Computed values

formula, symmetry, theory, remark, result
Cd3 Hg1 S4, Pmm2, PET-OMat-S (machine-learned potential), -, unit-cell volume 210.8 Å³; number of formula units Z 1
ScInZnSe3, Cmcm, r2SCAN+rVV10, -, unit-cell volume 578.4 Å³; number of atoms in the cell 24
Al1 Bi1 Ga1 Li1 Mg1 Pb1, Pm, r2SCAN meta-GGA, -, unit-cell volume 600.0 Å³; number of atoms in the cell 24
Sr2FeOsO6, I4/m, r2SCAN+U, -, unit-cell volume (20 atoms) 243.6 Å³
Ba2 Se1 Te1, R-3m, r2SCAN meta-GGA, -, unit-cell volume (hexagonal axes) 482.6 Å³; number of formula units Z 3
Ga1 Ir2 Mg1, P4/mmm, PET-OMAD-S (machine-learned potential), -, unit-cell volume (4 atoms) 55.89 Å³
ordered Sc0.75In0.25N, P21/m, DFT (PBEsol), -, unit-cell volume (16 atoms) 184.6 Å³; volume per atom 11.54 Å³
Au2 Te4 Yb3, F-43m, r2SCAN+rVV10, -, unit-cell volume 2002 Å³; number of atoms in the cell 72
Cu1 S1 Sm2, Cmcm, r2SCAN meta-GGA, -, unit-cell volume 368.0 Å³; number of formula units Z 4; volume per atom 23.00 Å³
In5GaN4As2, P31m, SevenNet-0 (machine-learned potential), -, unit-cell volume 228.2 Å³; number of formula units Z 1
Al5 Ti1 W2, P4/mmm, r2SCAN meta-GGA, -, unit-cell volume 121.2 Å³; number of formula units Z 1
In1 Rb1 Te2, I4/mcm, r2SCAN meta-GGA, -, unit-cell volume 599.3 Å³; number of atoms in the cell 16
C1 N2 Nb2 Ti1, Amm2, r2SCAN meta-GGA, -, unit-cell volume (Z = 2) 128.8 Å³
Bi2 Li1 Nb1 O6, R3, r2SCAN meta-GGA, -, "unit-cell volume (hexagonal axes, 30 atoms) 400.2 Å³"
Ge7 Sb1, R3m, r2SCAN+SOC, -, "unit-cell volume (hexagonal axes, Z = 3) 493.7 Å³"
Cd4 S3 Sn1 Te2, I4mm, SevenNet-0 (machine-learned potential), doubtful: it relaxed to a cell whose proportions differ from the given one's by over 8%, unit-cell volume (20 atoms) 515.3 Å³; volume per atom 25.77 Å³